First-principles data

Q: What does PET-OMat-S (machine-learned potential) give for ordered HfTa0.5Nb0.5Si0.25Ge0.75 (C2)?
A: The average volume per atom is 18.3 Å^3/atom.

Q: What does r2SCAN meta-GGA give for PdSO4 (C2/c)?
A: The static εr is 5.6.

Task: estimate the r2SCAN meta-GGA result for Hf4Ga3 (P6/mmm).
Answer: ħω_p 3.87 eV, Fermi velocity vF (rms) 6.23 ×10⁵ m/s, interconnect figure of merit ρλ 21.6 ×10⁻¹⁶ Ω m², ωp,min 3.00 eV, maximum Drude plasma frequency 5.20 eV and ρλ product along the best axis 11.8 ×10⁻¹⁶ Ω m²

Q: What does r2SCAN meta-GGA give for SmPtAs (P63/mmc)?
A: The density of states at the Fermi energy is 0.26 per eV per atom.